DFT results

1. wurtzite ZnO (P6₃mc), Sn_Zn-Cu_Zn complex: hybrid DFT (HSE06) binding energy (positive if they attract) (Fermi level at the valence band's top) -0.01 eV, binding energy (positive if they attract) (Fermi level at mid-gap) 0.18 eV, binding energy (positive if they attract) (Fermi level at the conduction band's bottom) 0.71 eV, binding energy (positive if they attract) (between neutral defects) 0.71 eV
2. La2GeTe4 (C2/m): r²SCAN+rVV10 bulk modulus 36 GPa
3. orthorhombic MgZnHfO₄ (Imma), T = 600 K: DFT (r2SCAN) lattice thermal conductivity within one 100 nm grain (a) 3.4 W/(m K), lattice thermal conductivity within one 100 nm grain (b) 4.5 W/(m K), lattice thermal conductivity within one 100 nm grain (c) 2.9 W/(m K)
4. HfZr3Pd2 (P4mm), at 4 GPa: SevenNet-0 (machine-learned potential) (remark: without LO-TO splitting) top optical phonon 209 cm⁻¹
5. monoclinic ordered BaTe₁.₅Se₁.₅ (Cm): DFT (r2SCAN) net moment 0.00 μB per atom
6. orthorhombic BaAl₂O₄ (P2₁2₁2₁): r²SCAN + spin-orbit coupling valence spin splitting 0.00 meV, conduction spin splitting 0.00 meV
7. tetragonal MgZrBi (P4/nmm): DFT (r2SCAN) mean Bader basin volume (Mg) 8.4 Å³, mean Bader basin volume (Zr) 21.2 Å³, mean Bader basin volume (Bi) 43.8 Å³
8. tetragonal CaAu₂Al₂ (I4/mmm): DFT (r2SCAN) states at the Fermi level per eV per atom of its element (Ca 3d) 0.44, states at the Fermi level per eV per atom of its element (Au 5d) 0.12, states at the Fermi level per eV per atom of its element (Al 3p) 0.54
9. monoclinic MgPtAu₄ (C2/c): DFT (r2SCAN) mean Bader basin volume (Mg) 5.5 Å³, mean Bader basin volume (Pt) 19.2 Å³, mean Bader basin volume (Au) 19.2 Å³
10. BiCr3(BO3)4 (R32): r²SCAN+U and HSE06 (remark: signs depend on the cell's orientation) piezoelectric strain coefficient (d11) 2.0 pC/N, piezoelectric strain coefficient (d14) -5.0 pC/N
11. Ca3Ni3PdO8 (R-3m), at 600 K: r²SCAN+U frequency below which heat is carried in 100 nm grains (50%) 97 cm-1, frequency below which heat is carried in 100 nm grains (90%) 233 cm-1
12. orthorhombic Nb₅Ru₆Al (Immm): DFT (r2SCAN) absorption of a small sphere in water (400 to 700 nm) 8.0 μm²/μm³, absorption of a small sphere in water (700 to 1350 nm) 3.8 μm²/μm³